First-principles data

We ran r²SCAN on tetragonal Ni-Pt-Ga compound Ni2PtGa in P4/mmm, no. 123 and found that its bare intraband plasma frequency ħω_p is 4.09 eV, its smallest principal Drude plasma energy ħω_p is 3.62 eV, its energy of the lowest plasmon mode is 17.43 eV, its negative of the ratio of the real to the imaginary part of the permittivity at 633 nm is 0.32, its fraction of incident sunlight absorbed by an opaque specimen is 35 % and its visible transmittance T_vis at a film thickness of 10 nm is 17 %.
When defect chalcopyrite ZnGa2Se4 in I-4, no. 82 is calculated with r²SCAN, the E_hull is 0.0 meV atom⁻¹, the cohesive energy of the solid is 3.24 eV atom⁻¹ and the calculated density is 5.10 g/cm3. Experiment gives ZnGa2Se4 (I-4) a density of 5.21 g/cm³ (defect chalcopyrite, structure uncertain).
We ran r2SCAN+rVV10 on anti-Th3P4-type La4Bi3 and found that its net magnetization is 0.37 μB per atom.
We ran r²SCAN on trigonal manganese iron germanide Mn4FeGe3 in P-31m, no. 162 and found that its single-crystal elastic constant C11 is 203 GPa, its single-crystal elastic constant C12 is 105 GPa, its single-crystal elastic constant C13 is 27.8 GPa, its single-crystal elastic constant C33 is 248 GPa, its single-crystal elastic constant C44 is 52.0 GPa and its single-crystal elastic constant C15 is 3.5 GPa.
When the Co2AlSi2(0001)/CaO2(001) interface is calculated with r2SCAN+rVV10 (remark: this method failed a lab check: work of separation), the work per unit area to separate the interface into two free surfaces is 5.89 J m-2.
We ran GGA-PBEsol on orthorhombic BaPbAl4Se4Te4 in C222, no. 21 and found that its theoretical direct band gap is 2.022 eV.
When orthorhombic Ta-Ru-Co-Pt compound TaRuCoPt in Pmmm, no. 47 is calculated with GGA-PBEsol, the formation energy per atom is -0.45 eV atom⁻¹.
When an AgAlS2(101)/ZnSiAs2(101) junction is calculated with HSE (remark: this method missed its lab check), the valence band step from ZnSiAs2 to AgAlS2 is -0.95 eV.